According to DFT (LDA), Si$_6$VWZr in Fmm2 has a mean density of states in a window of roughly ±0.2 eV centred on E$_F$ of 0.259 states/eV per atom. At the DFT-PBEsol level, C$_4$HfMoSi$_2$ in P3m1 (+2% biaxial strain in the (0001) plane) (remark: doubtful: the average over energy may be far from the value at the Fermi level itself, and can even change the other way) shows a mean density of states in a window of roughly ±0.2 eV centred on E$_F$ of 0.334 states/eV per atom. According to BEEF-vdW, S$_3$Se$_5$Ti$_3$V in P3m1 has a mean density of states in a window of roughly ±0.4 eV centred on E$_F$ of 0.481 states/eV per atom, a spin polarisation near the Fermi level of -5.82 % and a largest on-site spin moment of 1.023 μB. According to a dielectric-dependent hybrid + SOC, a SrZr$_{0.5}$Ti$_{0.5}$O$_3$/PbSnO$_3$ heterostructure on a (001) PbSnO$_3$ substrate has a valence band offset (SrZr$_{0.5}$Ti$_{0.5}$O$_3$ relative to PbSnO$_3$) of -0.750 eV, a theoretical band gap E$_g$ of SrZr$_{0.5}$Ti$_{0.5}$O$_3$ of 4.458 eV and a theoretical band gap E$_g$ of PbSnO$_3$ of 3.003 eV. According to DFT (r2SCAN), Fe3Pd12Au in P4/mmm has a ρ × λ (worst axis) of 15.0 ×10⁻¹⁶ Ω m² and a transport spin polarisation of 54 %. According to r2SCAN+U, BaMnNpO$_5$ in C2/c has a ⟨V$_{Bader}$⟩(Ba) of 25.4 Å³, a ⟨V$_{Bader}$⟩(Mn) of 12.9 Å³, a ⟨V$_{Bader}$⟩(Np) of 14.1 Å³ and a ⟨V$_{Bader}$⟩(O) of 16.2 Å³. According to SOGGA, a neutral Sr-site vacancy (VSr) in CdO$_3$Sr$_2$ in Immm (30-atom cell) has a total spin magnetic moment of the cell of 2 μB and a largest on-site spin moment of 0.201 μB. According to DFT-PBEsol, BeCu$_2$Se$_4$Si in Amm2 has an enthalpy of formation of -0.35 eV atom⁻¹. At the DFT (r2SCAN) level, Ir$_5$P$_2$Y$_2$ in P4/mmm shows an incompressibility of 202 GPa. According to RPA@r2SCAN, Zr2WAu in P4/mmm has an enthalpy of formation of -0.22 eV atom⁻¹. At the DFT (r2SCAN) level, AgInPdY in F-43m shows an absorption cross section per unit volume of a small sphere in water from 400 to 700 nm of 28 μm²/μm³ and an absorption cross section per unit volume of a small sphere in water from 700 to 1350 nm of 5.1 μm²/μm³. At the PET-OMAD-S (machine-learned potential) level, Ge on the Si site (GeSi) in Ag$_2$BeS$_4$Si in I-4 (1 in 5) shows a substitution energy of 0.94 eV. According to DFT (r2SCAN), HfAs2O7 in C2/c has an electronic contribution to the dielectric constant of 3.21, an ε$_0$ − ε$_∞$ of 6.66, an optical refractive index of 1.79, a linear birefringence of 0.069, a normal-incidence reflectance below the band gap of 0.080 and an optical polarizability of 14.2 Å³ per formula unit. At the DFT-PBEsol level, In$_2$NY$_6$(1 1 1) in Fm-3m (5.5 Å film) shows an electron work function of 3.66 eV. According to hybrid DFT (HSE06), C$_4$Cl$_2$N$_4$S$_4$ in Pbca has a theoretical E$_g$^dir of 1.77 eV and a theoretical E$_g$^SOC of 1.77 eV. At the r2SCAN+U level, CoO$_6$TiY$_2$ in P2$_1$/c shows an energy separation to the next valence band of the same spin of 0.00 eV. At the DFT (r2SCAN) level, Ga$_2$GeLaPd in Imm2 shows a ⟨V$_{Bader}$⟩(La) of 22.3 Å³, a ⟨V$_{Bader}$⟩(Pd) of 20.8 Å³, a ⟨V$_{Bader}$⟩(Ga) of 17.1 Å³ and a ⟨V$_{Bader}$⟩(Ge) of 20.6 Å³. At the r2SCAN shifted to the HSE06 gap level, Li$_3$PaS$_6$Sn$_2$ in C2/m shows a theoretical E$_{onset}$ − E$_g$ of 0.56 eV, an E$_{onset}$ (direct absorption, α = 10/μm) of 2.73 eV, an optical absorption coefficient for vertical transitions at a wavelength of 589 nm of 0.27 per μm and an ideal solar cell efficiency for a 0.5 μm thick absorber with direct absorption only of 13.2 %. At the r2SCAN with HSE06 band edges level, N on the O site (NO) in Cu$_2$GaO$_4$Sc in P-3m1 (site 2d at 1/3 2/3 0.42) (remark: further charges may be stable) shows an unpaired-spin count for q = 0 of 1 and an unpaired-spin count for q = -1 of 0.00. At the DFT (r2SCAN) level, Ir$_2$MoSi$_3$ in Pmc2$_1$ shows a density of states at the Fermi level with spin-orbit coupling of 0.69 per eV per atom. According to hybrid DFT (HSE06), BaBeS$_4$U in P2$_1$/m has a theoretical E$_g$^dir of 1.94 eV. According to DFT-PBEsol, In$_3$LaSc$_2$ in P4/mmm (remark: without LO-TO splitting) has a maximum zone-center phonon frequency (no LO-TO splitting) of 197 cm⁻¹. At the vdW-DF3-opt2 level, gray As (+2% uniaxial strain along [1-100]) shows a wavenumber of the lowest-lying optical phonon at the Brillouin zone centre (negative if imaginary) of 157.0 cm⁻¹. At the DFT (r2SCAN) level, Al$_{16}$Ir$_7$Mg$_6$ in Fm-3m shows a ⟨V$_{Bader}$⟩(Mg) of 7.3 Å³, a ⟨V$_{Bader}$⟩(Ir) of 42.1 Å³ and a ⟨V$_{Bader}$⟩(Al) of 7.6 Å³. At the DFT (r2SCAN) level, Hf3CrN4 in R-3m shows an enthalpy of formation of -1.68 eV atom⁻¹. At the DFT (r2SCAN) level, C$_2$Mn$_2$Y in Fddd shows an Y-4d N(E$_F$) per eV per Y atom of 0.32, a Mn-3d N(E$_F$) per eV per Mn atom of 0.69 and a C-2p N(E$_F$) per eV per C atom of 0.10. According to DFT (r2SCAN), Cu$_2$Hf in P6/mmm has an average Bader charge of Hf of 1.38 e and an average Bader charge of Cu of -0.69 e. According to hybrid DFT (HSE06), AlLa$_3$MgS$_7$ in P6$_3$ has an enthalpy of formation of -2.08 eV atom⁻¹. According to DFT (r2SCAN), P$_2$Sr$_2$Ta in P-1 has an enthalpy of formation of -1.01 eV atom⁻¹. According to HSE06 + SOC, SnS in Cmcm has an intrinsic σ/τ at 900 K of 0.0034 ×10¹⁸ per Ω m s. At the SevenNet-l3i5+D3(BJ) (machine-learned potential) level, Cs$_2$O$_6$OsSr in Fm-3m shows a wavenumber of the lowest-lying optical phonon at the Brillouin zone centre (negative if imaginary) of 78.50 cm⁻¹. At the r2SCAN+U level, quadruple perovskite Cr$_4$LaMn$_3$O$_{12}$ shows a distance to the convex hull of 0.0 meV/atom and a ρ of 5.75 g/cm³.